Q: What does DFT-r2SCAN give for La2Ni4Ga3Sn (P-4m2)?
A: The unit cell volume (10 atoms) is 180.6 Å³.

Q: What does SevenNet-l3i5 (machine-learned potential) give for tetragonal Ba2SrTi3O9 (P4/mmm)?
A: The unit cell volume is 192.7 Å³ and the number of atoms in the cell is 15.

Task: estimate the SevenNet-0 (machine-learned potential) result for monoclinic TiMoCN (Cm).
Answer: unit cell volume 262.7 Å³ and number of atoms in the cell 24

Q: What does DFT-r2SCAN give for hexagonal VMo3N4 (P-6m2)?
A: The unit cell volume (Z = 1) is 77.52 Å³ and the volume per atom is 9.690 Å³.

Task: estimate the r²SCAN+rVV10 result for tetragonal cerium(III) oxychloride (CeOCl) (P4/nmm).
Answer: volume of the unit cell 112.4 Å³, number of formula units Z 2 and volume per atom 18.74 Å³

Task: estimate the rVV10 result for orthorhombic LuCoC2 (Amm2).
Answer: cell volume (8 atoms) 93.44 Å³

Q: What does WC give for hexagonal close-packed elemental tantalum?
A: The volume of the unit cell (2 atoms) is 36.48 Å³ and the volume per atom is 18.24 Å³.

Task: estimate the r²SCAN+rVV10 result for trigonal AsTeI (P3m1).
Answer: cell volume 95.73 Å³ and number of atoms in the cell 3

Task: estimate the PBE+U result for LiCoMnO3 (P-1).
Answer: volume of the conventional unit cell 121.3 Å³, number of atoms in the cell 12 and volume per atom 10.11 Å³

Task: estimate the DFT-r2SCAN result for FeMo6Se8 (P1).
Answer: unit cell volume (Z = 1) 319.5 Å³

Q: What does DFT-PBEsol give for Os (P63/mmc)?
A: The unit-cell volume is 27.81 Å³ and the number of atoms in the cell is 2.

Task: estimate the EAM (force field) result for trigonal Pt3Ag2Cu (P-3m1).
Answer: unit cell volume 87.54 Å³, number of atoms in the cell 6 and volume per atom 14.59 Å³

Task: estimate the DFT-r2SCAN result for orthorhombic ReTcB4 (Pmmn).
Answer: volume of the unit cell 108.2 Å³ and number of atoms in the cell 12

Q: What does DFT-r2SCAN give for SrVO3F (P-62m)?
A: The unit cell volume is 274.7 Å³, the number of atoms in the cell is 18 and the volume per atom is 15.26 Å³.

Q: What does DFT-r2SCAN give for monoclinic Hf4CuGe4 (C2/m)?
A: The cell volume (18 atoms) is 312.8 Å³.

Task: estimate the DFT-PBE result for orthorhombic Nb8Cr2Sn3Si3 (Fmm2).
Answer: unit cell volume (64 atoms) 1106 Å³

Task: estimate the r²SCAN+rVV10 result for Y3IrI2Br (P21/m).
Answer: unit-cell volume (Z = 2) 425.7 Å³

Q: What does DFT-r2SCAN give for triclinic PbMo6Se6S2 (P1)?
A: The unit-cell volume (15 atoms) is 316.9 Å³.

Task: estimate the PET-OMat-S (machine-learned potential) result for FeCo4Ni2 (Cm).
Answer: cell volume V (14 atoms) 153.1 Å³

Task: estimate the DFT-r2SCAN result for rhombohedral Ga2Al10O17 (R3m).
Answer: unit-cell volume (hexagonal axes, Z = 3) 938.7 Å³

Task: estimate the PET-MAD-S 1.6 (machine-learned potential) result for tetragonal CdHgTe2 (P-4m2).
Answer: cell volume V 141.5 Å³, number of formula units Z 1 and volume per atom 35.37 Å³

Q: What does PET-MAD-S 1.6 (machine-learned potential) give for In2GaAlP4 (I-4)?
A: The unit cell volume (16 atoms) is 365.9 Å³ and the volume per atom is 22.87 Å³.

Q: What does DFT-r2SCAN give for tetragonal Zn3Al2Ge3P8 (P-4)?
A: The unit-cell volume is 321.0 Å³, the number of atoms in the cell is 16 and the volume per atom is 20.06 Å³.

Task: estimate the DFT-r2SCAN result for Ti3Ni5P4 (Pm).
Answer: cell volume 144.0 Å³ and number of formula units Z 1

Task: estimate the PET-OMAD-S (machine-learned potential) result for tetragonal CaTlN (P4/nmm).
Answer: unit cell volume 113.2 Å³ and number of formula units Z 2

Q: What does DFT-r2SCAN give for orthorhombic CaSn2 (Cmcm)?
A: The conventional cell volume is 332.0 Å³ and the number of formula units Z is 4.

Task: estimate the MACE-MPA-0 (machine-learned potential) result for monoclinic MnReAu2Ga4 (C2/m).
Answer: unit cell volume 522.2 Å³ and number of atoms in the cell 32

Q: What does DFT-PBEsol give for orthorhombic Sc4Si2C (Fmmm)?
A: The volume of the conventional unit cell (Z = 4) is 512.7 Å³ and the volume per atom is 18.31 Å³.

Q: What does DFT-r2SCAN give for orthorhombic FeAs2P2 (C222_1)?
A: The unit cell volume (Z = 4) is 316.6 Å³ and the volume per atom is 15.83 Å³.

Q: What does MS2 give for fluorite titanium(IV) oxide (Fm-3m)?
A: The cell volume V (Z = 4) is 110.8 Å³ and the volume per atom is 9.231 Å³.

Q: What does DFT-PBEsol give for Sc2Ir6B (Fm-3m)?
A: The volume of the conventional unit cell (Z = 4) is 506.6 Å³ and the volume per atom is 14.07 Å³.

Q: What does PET-MAD-S 1.6 (machine-learned potential) give for HfTiGe2 (R-3m)?
A: The cell volume V (hexagonal axes) is 219.0 Å³ and the number of formula units Z is 3.